Simulation summary

Formula  Space group  Case  Method  Result
AlInS2  I4/mcm, tetragonal  -  r2SCAN  B/G 1.46; v_l 4.56 km/s; v_t 2.73 km/s; mean sound velocity v_m 3.02 km/s; θ_Debye 317 K; κ_ph,min 0.69 W/mK
AgK2S4V  Fddd, orthorhombic  -  LAK  enthalpy of formation -1.14 eV per atom
Al2CoCr3S8  R3m, rhombohedral  -  r2SCAN  enthalpy of formation -1.07 eV per atom
BaGeO6Te  P-6c2, hexagonal  -  r2SCAN  mass per unit volume 5.46 g/cm3; decomposition energy (negative if stable) -58 meV per atom; cohesive energy E_c 4.77 eV per atom
Au2MoPd2 (10-10) surface  P-3m1, trigonal  4.8 Å thick film  PBEsol  density of states within about 0.2 eV of the Fermi energy 0.623 states/eV per atom
CaO6V2  C222, orthorhombic  -  r2SCAN + SOC  spin-splitting energy ΔE (VB) 0.00 meV; magnitude of the conduction-band spin splitting 0.00 meV
TaB2–Ga2AsSb(110) interface  -  -  r2SCAN  interfacial energy γ 1.37 J/m²
InAlO3  P63/mmc  -  r2SCAN  absolute value of the nuclear quadrupole coupling constant of aluminum 6.81 MHz; highest NQR transition frequency for Al 2.04 MHz
Nowotny chimney-ladder Mn15Si26  -  -  vdW-DF3-opt2  enthalpy of formation -0.43 eV per atom
CCoSr  P21/c, monoclinic  -  r2SCAN  total solar absorptance of an opaque surface 54 %; fraction of daylight transmitted by a 10-nm-thick film 34 %; width of the hyperbolic frequency range 0.00 eV; mean interband ε″ (800–2500 nm) 24
CaO7P2Zn  P21/c, monoclinic  -  r2SCAN  shear modulus 40.5 GPa; Young's modulus of elasticity 103 GPa; Poisson's ratio ν 0.27; mass per unit volume 3.52 g/cm3; bulk modulus 72.8 GPa; universal anisotropic index 0.32
Sc4SeTe4 (31-2) surface  C2/m, monoclinic  terminated by Sc over Sc2Te4Se  r2SCAN+rVV10  outward relaxation of surface Sc atoms relative to the slab center -0.31 Å